Simulation summary

## monoclinic CsPb(BF4)3 in Cm, no. 8
DFT-r2SCAN results
V/N: 15.8 Å^3/atom

## tetragonal Rb2TeCl4Br2 in I4/mmm, no. 139, +1.6% uniaxial strain along [110]
DFT-PBEsol results
V/N: 31.0 Å^3/atom